DFT results

formula, space group, theory, "near-Fermi-level density of states (DOS, window half-width ≈ 0.2 eV) [states/eV per atom]"
La₂Ag₂Al, "Immm, orthorhombic", PBEsol+U, 1.032